First-principles data

gamma-lithium iron(III) oxide (space group I41/amd) by HSE06 hybrid DFT -> high-frequency relative permittivity 5.06, refractive index (RI) 2.25, double refraction 0.134, reflectivity below the band gap 0.148, electronic polarizability 4.91 Å³ per formula unit; vs lab value: LiFeO2 (phase not stated): refractive index 2.14 (at 589 nm)
cubic Li2S(110)/orthorhombic BiGaO3(001) stack by r2SCAN+rVV10 with HSE06 band edges -> valence band offset ΔEv (positive if lower in BiGaO3) 0.559 eV, conduction band offset ΔEc (positive if lower in BiGaO3) 1.94 eV